DFT results

[AMSET (r²SCAN's bands fitted to HSE06's, with spin-orbit coupling)] InGa12AlN14 in Pmm2, temperature: 300, bands: hse06, carriers: holes, doping: 19: AMSET-predicted Seebeck coefficient α at n_h = 10¹⁹ cm⁻³ and T = 300 K = 259 uV/K